DFT results

Formula; Symmetry; Case; Method; Remark; Result; observed
a-Si₁₈.₄Y₁₀.₃Mg₉.₆O₆₁.₈; -; -; a learned potential; -; "mass per unit volume 3.387 g/cm^3; number density n 76.832 atoms/nm³; average cation coordination number 4.944"; -
Hf0.7La0.23Y0.07O0.868N0.655 glass; -; -; r²SCAN+rVV10; "a learned potential made the glass; this method failed its lab check; its conductivities tend to be low"; Allen-Feldman thermal conductivity at 600 K 0.857 W/m·K; -
trigonal bismuth orthophosphate; -; -; HSE06 hybrid DFT; -; "electronic part of the relative permittivity (εel) 3.29; real part of the refractive index 1.81; birefringence Δn 0.088; below-bandgap Fresnel reflectance 0.084; electronic dipole polarizability 9.48 Å³ per formula unit"; -
La7GdO12; I212121; -; HSE06 hybrid DFT; -; theoretical minimum direct energy gap 5.08 eV; -
K2ThMo3O12; C2/c; -; r²SCAN shifted to the HSE06 gap; -; "static refractive index n(0) 1.97; electronic part of the relative permittivity (εel) 3.88; RI at 589 nm 2.02; zero-frequency electronic birefringence Δn(0) 0.028; optical anisotropy Δn (589 nm) 0.031; Abbe's number 29"; -
K5Ce2(SO4)6·H2O; Cc; -; r²SCAN+U; -; "K 3p electron count per atom (filled states) 6.0; K 3p-band center vs. EF (occupied states) -11.77 eV; Ce 5d electron count per atom (filled states) 1.2; Ce 5d-band center vs. EF (occupied states) -5.23 eV; Ce 4f electron count per atom (filled states) 0.8"; -
Pb₃S₂Se; C2/c; (001) plane strained biaxially by -1.6%; HISS+SOC; -; V/N 27 Å³ per atom; -
ordered Sn₀.₂Ge₀.₈; Imma; -; GFN1-xTB (tight binding); without LO-TO splitting; ω_max(Γ) 237 1/cm; -
tetragonal silver indium disulfide; -; (001) plane strained biaxially by +0.75%; PBE0-1/3; -; theoretical bandgap 2.8 eV; unstrained AgInS2 (chalcopyrite, I-42d): band gap = 1.87 eV (direct)
La8Sn2Si; C2/m; -; r2SCAN meta-GGA; -; theoretical bandgap 0.0 eV; -
Mn₄Co₂PbSi; P4̄m2; -; DFT (PBEsol); doubtful; net spin moment 0.4 Bohr magnetons per atom; -
Sr(001)/ZrN(110) interface; -; -; r²SCAN+rVV10; -; "work of separation (WoS) 1.93 J m⁻²; work of adhesion (limited to the metal's work of cohesion) 0.84 J m⁻²; Young contact angle θY 0 degrees; separation between the metal and substrate slabs 2.02 Å"; -
CsEuSiS₄; P2₁2₁2₁; absolute temperature 600 K; r²SCAN+rVV10; -; "frequency at which the normalised accumulated lattice thermal conductivity for 100 nm crystallites reaches 50% 32 1/cm; frequency at which the normalised accumulated lattice thermal conductivity for 100 nm crystallites reaches 90% 61 1/cm"; -
MgZr₂; R3̄m; -; r2SCAN meta-GGA; -; "wavelength of the dip in R(λ) 560 nm; reflectivity at the dip wavelength 57 %"; -
Ti₂TaPt₅; Ibam; -; r2SCAN meta-GGA; -; "Fermi-level DOS including spin-orbit effects 0.42 per eV per atom; cohesive energy Ec including the spin-orbit interaction 6.22 eV atom⁻¹"; -
Ta₂Ru₃IrAl₂(110) surface; P4mm; film thickness 10.8 Å; DFT (PBEsol); -; electronic density of states near the Fermi level (within about 0.2 eV) 0.354 states/eV per atom; -
AgRhSe₂; C2/m; -; r²SCAN with spin–orbit coupling; -; "SOC-induced valence-band spin splitting 0.00 meV; valence-band linear Rashba/Dresselhaus spin-splitting coefficient 0.00 eV Å; magnitude of the conduction-band spin splitting 0.00 meV; spin-splitting coefficient α for conduction electrons 0.00 eV Å"; -
PrRu4As12; Im-3; -; r2SCAN meta-GGA; -; "C11 258 GPa; C12 76.4 GPa; C44 75.1 GPa"; -
Sc₂NiCuC; P4/mmm; -; r2SCAN meta-GGA; -; ΔHf -0.4 eV atom⁻¹; -
SrHfO3/Ba0.5Ca0.5SnO3 on SrZrO3(001); -; -; a dielectric-dependent hybrid with spin–orbit coupling; this method failed a lab check: barrier for electrons; conduction band offset (Ba₀.₅Ca₀.₅SnO₃ relative to SrHfO₃) -2.80 eV; -
MoIr3Pt4; I4/mmm; -; r2SCAN meta-GGA; -; V/N 15 Å³ per atom; -
AgIrTeO₆; P3̄1c; -; HSE06 hybrid DFT; -; "size of the largest magnetic moment inside any iridium atomic sphere 0.82 μB; size of the largest magnetic moment inside any oxygen atomic sphere 0.10 μB"; -
AgPd4Te8; F-43m; -; r²SCAN+rVV10; -; "unscreened free-electron (Drude) plasma energy 2.88 eV; position of the lowest plasmon resonance 16.40 eV; localized surface plasmon resonance quality factor −ε1/ε2 at 633 nm 0.02; solar absorptivity of the opaque material 45 %; daylight transmittance of a 10 nm film 29 %; average interband ε₂ between 800 and 2500 nm 28"; -
K₂Ag₄BiAs; Pmm2; -; r2SCAN meta-GGA; -; lowest zone-center optical phonon frequency (negative if imaginary) 40.57 1/cm; -
HgInPSe; R3m; -; r²SCAN+rVV10; -; "bulk-to-shear modulus ratio 2.70; longitudinal elastic wave velocity (vl) 3.75 km/s; vt 1.87 km/s; average sound velocity 2.10 km/s; T_Debye 208 K; minimum lattice thermal conductivity κ_min 0.46 W/m·K"; -
C₁₃H₁₂Br₂N₄OZn; P1̄; -; r²SCAN+rVV10 shifted to the HSE06 gap; -; "static refractive index n(0) 1.95; electronic part of the relative permittivity (εel) 3.79; RI at 589 nm 2.20; zero-frequency electronic birefringence Δn(0) 0.636; optical anisotropy Δn (589 nm) 1.150; direct absorption onset at α = 1 μm⁻¹ 2.51 eV"; -
Ca₄Pt₂Au; R3̄m; -; r2SCAN meta-GGA; -; "plasma frequency 3.32 eV; square root of the mean-square Fermi velocity 5.23 ×10⁵ m/s; λ × ρ0 24.1 ×10⁻¹⁶ Ω m²; plasma frequency along the direction where it is lowest 3.19 eV; plasma frequency along the direction where it is highest 3.38 eV; ρλ product along the best axis 23.0 ×10⁻¹⁶ Ω m²"; -
BiMgF₅; Immm; -; r²SCAN shifted to the HSE06 gap; -; "direct absorption onset at α = 1 μm⁻¹ 5.38 eV; theoretical energy difference ΔE (absorption onset minus band gap) 0.55 eV; direct absorption onset at α = 10 μm⁻¹ 6.05 eV; optical absorption coefficient for vertical transitions at a wavelength of 589 nm 0.00 per μm; theoretical maximum power conversion efficiency of a 0.5 μm thick solar cell from direct absorption 0.0 %"; -
hafnium germanate; I4₁/amd; -; r2SCAN meta-GGA; -; "αe 1.75; polaronic binding energy of a conduction electron 126 meV; polaron-renormalized electron effective mass 0.67 mₑ; Fröhlich coupling constant α for holes 4.46; binding energy of the hole polaron 334 meV; mean LO phonon frequency ωLO 70 meV"; -
FrTaCl₆; C2/c; -; r²SCAN with spin–orbit coupling; -; "SOC-induced valence-band spin splitting 0.00 meV; valence-band linear Rashba/Dresselhaus spin-splitting coefficient 0.00 eV Å; magnitude of the conduction-band spin splitting 0.00 meV; spin-splitting coefficient α for conduction electrons 0.00 eV Å"; -
MgLaZn₂In; I4̄m2; -; DFT (PBEsol); -; "C33 100.5 GPa; C44 46.94 GPa; ħω_p (directional average) 4.323 eV; in-plane Drude plasma frequency 4.250 eV; intraband plasma energy for polarisation parallel to the c axis 4.466 eV; direction-averaged ρλ 15.05 10⁻¹⁶ Ω m²"; -
tetragonal barium metatitanate; P4mm; -; optB88-vdW; -; ΔHf -3.4 eV atom⁻¹; formation enthalpy = -1659.8 kJ/mol (298 K)